First-principles data

Task: estimate the HSE06 result for RuMoNbZr [F-43m, #216].
Answer: volume of the unit cell (16 atoms) 266.5 Å³ and volume per atom 16.65 Å³

Q: What does r²SCAN give for Al6MoTi [P4/mmm, #123]?
A: The volume of the conventional unit cell (Z = 1) is 121.1 Å³.

Task: estimate the SevenNet-l3i5 (machine-learned potential) result for LiBSiS4 [I-4, #82].
Answer: unit cell volume 260.2 Å³ and number of atoms in the cell 14

Q: What does GGA-PBEsol give for VRu3O6 [R3, #146] (remark: doubtful)?
A: The cell volume V (hexagonal axes) is 298.3 Å³, the number of formula units Z is 3 and the volume per atom is 9.942 Å³.